Simulation summary

Formula & Symmetry & Functional & Mean atoms-in-molecules (AIM) charge on Tl [e] & Mean atoms-in-molecules (AIM) charge on Se [e] & Mean atoms-in-molecules (AIM) charge on S [e] \\
\hline
TlSeS₂ & P1, no. 1 & r2SCAN+rVV10 & 0.61 & -0.07 & -0.27 \\